DFT results

Formula	Space group	Functional	Result
BaSr2Zr3O9	Cmmm	DFT (PBE)	unit cell volume 442.1 Å³; number of formula units Z 2
bcc Fe	-	DFT (PBEsol)	unit cell volume 22.00 Å³; number of atoms in the cell 2
NaLaZr2O6	Imm2	SevenNet-0 (machine-learned potential)	volume of the unit cell (Z = 2) 278.7 Å³
C15 LaNi2	Fd-3m	r2SCAN meta-GGA	unit-cell volume 390.2 Å³; number of atoms in the cell 24
YBaCuMnO5	P4mm	PET-OMat-S (machine-learned potential)	unit cell volume 119.2 Å³; number of formula units Z 1
PdTiF8	Imm2	r2SCAN meta-GGA	cell volume V 251.2 Å³; number of formula units Z 2; volume per atom 12.56 Å³
YAlPAs	Pmm2	PW91	unit-cell volume 108.2 Å³; number of atoms in the cell 4
LaRuBN	P4/nmm	DFT-LDA	conventional cell volume (Z = 2) 107.4 Å³; volume per atom 13.42 Å³
Sr2OIBr	Ima2	MACE-MPA-0 (machine-learned potential)	unit-cell volume 621.8 Å³; number of formula units Z 4; volume per atom 31.09 Å³
CuIn2BiSe2	I-4m2	HSE06 hybrid DFT	unit cell volume 348.3 Å³; number of formula units Z 2
BaSn2O3	C2/c	HSE06+D3	cell volume V (24 atoms) 478.1 Å³
K2HfTeO6	Fm-3m	DFT (PBEsol)	unit cell volume 513.6 Å³; number of atoms in the cell 40